{"formula": "cubic LiBaTiNbO6", "sg": "F-43m", "xc": "r2SCAN", "unit cell volume (Z = 4) [Å³]": 498.2}
{"formula": "trigonal YbCd(OH)2Br2", "sg": "P3m1", "xc": "r²SCAN+rVV10", "unit-cell volume [Å³]": 133.0, "number of atoms in the cell": 8, "volume per atom [Å³]": 16.63}
{"formula": "hexagonal SrPdP", "sg": "P-6m2", "xc": "SevenNet-0 (machine-learned potential)", "unit-cell volume [Å³]": 66.80, "number of atoms in the cell": 3}
{"formula": "TaTiN", "sg": "P4/nmm", "xc": "r2SCAN", "conventional cell volume [Å³]": 75.55, "number of atoms in the cell": 6, "volume per atom [Å³]": 12.59}
{"formula": "orthorhombic PbCu3O2Se2", "sg": "Fmm2", "xc": "SevenNet-l3i5 (machine-learned potential)", "volume of the conventional unit cell [Å³]": 620.1, "number of formula units Z": 4}
{"formula": "orthorhombic TiW2NbO8", "sg": "Pmmm", "xc": "PBE", "volume of the unit cell (Z = 1) [Å³]": 136.7}
{"formula": "rhombohedral Cs2AuH2", "sg": "R-3m", "xc": "r²SCAN+rVV10", "volume of the conventional unit cell (hexagonal axes) [Å³]": 654.1, "number of formula units Z": 3, "volume per atom [Å³]": 43.61}
{"formula": "hexagonal Ni3GeTe2", "sg": "P6_3/mmc", "xc": "PBEsol", "unit cell volume (Z = 2) [Å³]": 212.4, "volume per atom [Å³]": 17.70}
{"formula": "thortveitite-type In2Ge2O7", "sg": "C2/m", "xc": "SevenNet-0 (machine-learned potential)", "conventional cell volume [Å³]": 296.4, "number of atoms in the cell": 22, "volume per atom [Å³]": 13.47}
{"formula": "ErPt4In", "sg": "F-43m", "xc": "r2SCAN", "cell volume (Z = 4) [Å³]": 432.2}
{"formula": "Be3HgTeS3", "sg": "R3m", "xc": "MACE-MPA-0 (machine-learned potential)", "unit cell volume (hexagonal axes) [Å³]": 464.3, "number of atoms in the cell": 24}
{"formula": "tetragonal ordered Ge0.5Si0.5O2", "sg": "I-4", "xc": "HSE06", "volume of the conventional unit cell (12 atoms) [Å³]": 188.2}
{"formula": "hexagonal Cs2Ni3S4", "sg": "P6_3/mmc", "xc": "r²SCAN+rVV10", "unit cell volume [Å³]": 437.0, "number of atoms in the cell": 18}
{"formula": "orthorhombic Na2Sr2CaSnO6", "sg": "Fddd", "xc": "r2SCAN", "cell volume V [Å³]": 1342, "number of formula units Z": 8}
{"formula": "Hf4ZrS8Te2", "sg": "P3m1", "xc": "rVV10", "volume of the unit cell (15 atoms) [Å³]": 365.5, "volume per atom [Å³]": 24.36}
{"formula": "trigonal CuAs", "sg": "P-3m1", "xc": "rMS-RPBEl", "cell volume (Z = 2) [Å³]": 70.38}